DFT results

rev-vdW-DF2 gives ZrSnPtS₆ (P3m1) a volume per atom of 21 A^3/atom.